1. Pb₂MnWO₆ [R3m, no. 160]: r2SCAN+U total magnetic moment 0.00 μB per formula unit
2. LiNi₂H₃ [C2/m, no. 12]: DFT-r2SCAN total spin moment 0.00 μB per formula unit
3. RbMnBi [P4/nmm]: DFT (LDA) total spin moment 0.00 μB/formula unit
4. RbMnSb [P4/nmm, no. 129]: SCAN net magnetic moment 0.00 μB/formula unit
5. CsGe₆Nb₂₄Te₂₄ [P4/m, no. 83]: r2SCAN+rVV10 total spin moment 0.00 μB/formula unit
6. TaNbB₂ [Amm2, no. 38]: DFT-PBEsol magnetic moment 0.00 μB/formula unit
7. Co₇Ag [Fm-3m, no. 225]: DFT-HSE06 (remark: another spin order may be lower) net magnetic moment 14.43 μB/formula unit
8. GaGeTe [R-3m, no. 166]: HSE06+D3 magnetic moment per formula unit 0.00 μB
9. NiMoF6 [R-3]: r2SCAN+U net magnetisation per formula unit 0.00 Bohr magnetons
10. Li₇NiMo₂O₁₀ [P1, no. 1]: r2SCAN+U (remark: the magnetic order is undecided) magnetic moment per formula unit 0.00 μB
11. IrSi₃As₃ [Cm, no. 8]: DFT-r2SCAN magnetic moment 0.00 μB per formula unit
12. KSrAlH₆ [F-43m, no. 216]: DFT-r2SCAN total moment μ_tot 0.00 μB per formula unit
13. Co₃OF₅ [P1, no. 1]: PBE+U net magnetic moment 4.00 μB/formula unit
14. Co2GeO4 [Fd-3m]: r2SCAN+U total spin moment per formula unit 0.00 μB
15. MoCrGa [I4mm]: DFT-r2SCAN total spin moment 0.00 μB/formula unit
16. TiAu₂ [I4/mmm, no. 139]: OFR2 (remark: in its own antiferromagnetic order) magnetic moment 0.00 μB/formula unit
17. AcHgN [C2/m, no. 12]: r2SCAN+rVV10 total magnetic moment 0.00 μB/formula unit
18. ThTi₂H₆ [R3, no. 146]: DFT-r2SCAN total magnetic moment 0.00 μB/formula unit
19. Ba₂NI [P-3m1, no. 164]: r2SCAN+rVV10 magnetic moment per formula unit 0.00 μB
20. CuPdTeO₆ [C2/c, no. 15]: DFT-r2SCAN total magnetic moment per formula unit 0.00 μB
21. Gd₃Pt₁₃Pb₂ [Imm2, no. 44]: DFT-r2SCAN net moment per formula unit 7.03 μB
22. Pb4Te3Se [P2/c]: r2SCAN+rVV10 total moment μ_tot 0.00 μB per formula unit
23. LiSrSb [P6₃/mmc, no. 194]: LAK magnetic moment per formula unit 0.00 μB
24. Rb₂LiVSe₄ [Fddd, no. 70]: r2SCAN+rVV10 total spin moment 0.00 μB/formula unit
25. Pb₃ZnGe₃Si₂O₁₄ [P321, no. 150]: DFT-r2SCAN net magnetic moment 0.00 μB/formula unit
26. Cs5GeSb2As [Pnma]: DFT-HSE06 magnetic moment 0.00 μB/formula unit
27. Sc3Hf2Si4 [Pnma]: DFT-r2SCAN total magnetic moment 0.00 μB/formula unit
28. VSnO₂ [R-3m, no. 166]: DFT (LDA) (remark: other calculations of this phase find no net moment) total spin moment 1.8 μB per formula unit
29. ZrNbGe [P4/nmm]: DFT-r2SCAN magnetic moment 0.00 μB/formula unit
30. Pb₄FeSb₆S₁₄ [P2₁/c, no. 14]: revPBE+D3 (remark: D3 may have made this false; in its own antiferromagnetic order) net moment per formula unit 0.00 μB
31. Ru₂SiB₂ [I4/mmm, no. 139]: DFT-r2SCAN net magnetic moment 0.00 μB/formula unit
32. Mn2Al2C3 [R-3m]: DFT-PBEsol total magnetic moment 0.00 μB per formula unit